[DFT (r2SCAN)] Ba3 Pt3 Zn1 [Cmcm]: N_5d(EF) of Ba in states/(eV·Ba atom) = 0.64, N_5d(EF) of Pt in states/(eV·Pt atom) = 0.22, N_3d(EF) of Zn in states/(eV·Zn atom) = 0.008
[DFT (r2SCAN)] Rh2 Ti1 Y2 [C2/c]: N_4d(EF) of Y in states/(eV·Y atom) = 0.76, N_3d(EF) of Ti in states/(eV·Ti atom) = 1.33, N_4d(EF) of Rh in states/(eV·Rh atom) = 0.26
[DFT (r2SCAN)] LaNiRhSnP [P4/nmm]: N_3p(EF) of P in states/(eV·P atom) = 0.41
[DFT (r2SCAN)] Mn2 Ni1 [I41/amd]: N_3d(EF) of Mn in states/(eV·Mn atom) = 0.42, N_3d(EF) of Ni in states/(eV·Ni atom) = 0.39
[DFT (r2SCAN)] Ir5 Mo4 Nb1 [P4/mmm]: N_4d(EF) of Nb in states/(eV·Nb atom) = 0.68, N_4d(EF) of Mo in states/(eV·Mo atom) = 0.60, N_5d(EF) of Ir in states/(eV·Ir atom) = 0.36
[DFT (r2SCAN)] Ag1 Au1 In1 [I4mm]: N_4d(EF) of Ag in states/(eV·Ag atom) = 0.050, N_5d(EF) of Au in states/(eV·Au atom) = 0.070, N_5s(EF) of In in states/(eV·In atom) = 0.14, N_5p(EF) of In in states/(eV·In atom) = 0.36
[DFT (r2SCAN)] CaSn2Ge [P4/mmm]: N_3d(EF) of Ca in states/(eV·Ca atom) = 0.20, N_5s(EF) of Sn in states/(eV·Sn atom) = 0.041, N_5p(EF) of Sn in states/(eV·Sn atom) = 0.21, N_4s(EF) of Ge in states/(eV·Ge atom) = 0.026, N_4p(EF) of Ge in states/(eV·Ge atom) = 0.39
[DFT (r2SCAN)] N3 Sc2 Sn3 Ti4 [C2/c]: N_3d(EF) of Sc in states/(eV·Sc atom) = 0.48, N_3d(EF) of Ti in states/(eV·Ti atom) = 1.09, N_5s(EF) of Sn in states/(eV·Sn atom) = 0.039, N_5p(EF) of Sn in states/(eV·Sn atom) = 0.25, N_2p(EF) of N in states/(eV·N atom) = 0.065
[DFT (r2SCAN)] Mg1 Mn4 P2 [Cmmm]: N_3d(EF) of Mn in states/(eV·Mn atom) = 0.38, N_3p(EF) of P in states/(eV·P atom) = 0.047
[DFT (r2SCAN)] B6 Nb2 Ta3 [Cmmm]: N_5d(EF) of Ta in states/(eV·Ta atom) = 0.41, N_4d(EF) of Nb in states/(eV·Nb atom) = 0.47, N_2p(EF) of B in states/(eV·B atom) = 0.061
[DFT (r2SCAN)] Au4 Gd1 Y3 [Pm]: N_5d(EF) of Gd in states/(eV·Gd atom) = 0.93, N_4f(EF) of Gd in states/(eV·Gd atom) = 0.075, N_4d(EF) of Y in states/(eV·Y atom) = 0.96, N_5d(EF) of Au in states/(eV·Au atom) = 0.053
[DFT (r2SCAN)] Cu1 Ni3 S8 Sn2 [Imm2]: N_3d(EF) of Cu in states/(eV·Cu atom) = 0.53, N_3d(EF) of Ni in states/(eV·Ni atom) = 0.68, N_5s(EF) of Sn in states/(eV·Sn atom) = 0.025, N_5p(EF) of Sn in states/(eV·Sn atom) = 0.034, N_3p(EF) of S in states/(eV·S atom) = 0.37